Computed values

In experiments on As2O3 (monoclinic, P21/c), the band gap is 4.0 eV.
Q: What does HSE give for As2O3 in Cc, No. 9?
A: The calculated minimum direct energy gap is 5.35 eV.

Task: estimate the HSE result for the hafnium sulfide HfS2 in P63mc, No. 186.
Answer: calculated minimum direct energy gap 2.81 eV

When Ge2Sb2Te5 (hexagonal, P-3m1) is measured, the optical gap is 0.5 eV.
Task: estimate the HSE result for Ge2Sb2Te5 in P3m1, No. 156.
Answer: calculated minimum direct energy gap 0.36 eV

Task: estimate the HSE result for the sodium titanium oxide Na2TiO3 in C2/m, No. 12.
Answer: calculated minimum direct energy gap 4.97 eV

Q: What does HSE give for the rubidium beryllium titanium oxide Rb2BeTiO4 in F-43m, No. 216?
A: The calculated minimum direct energy gap is 5.34 eV.

Task: estimate the HSE result for PbSO4 in Cmcm, No. 63.
Answer: calculated minimum direct energy gap 5.91 eV

Task: estimate the r²SCAN+rVV10 result for KBOS in Cc, No. 9.
Answer: calculated minimum direct energy gap 3.97 eV

Q: What does HSE give for GeCl2 in Pnma, No. 62?
A: The calculated minimum direct energy gap is 2.91 eV.